Computed values

monoclinic GeNb2Te4 [No. 14], self-trapped electron polaron | r²SCAN+rVV10 (remark: no self-trapped carrier was found) | trapping energy: 0.00 eV
monoclinic In2CrGeSe6 [No. 15] | HSE | calculated band gap: 0.47 eV
monoclinic ZnMo2O7 [No. 4] | r²SCAN+SOC | valence spin splitting: 0.00 meV | conduction spin splitting: 18 meV | conduction spin splitting coefficient α: 0.12 eV Å
orthorhombic FrCeZnSe3 [No. 63] | r²SCAN+rVV10 | energy above hull: 0.0 meV/atom | density: 5.69 g/cm³ | formation energy with spin-orbit coupling: -1.615 eV/atom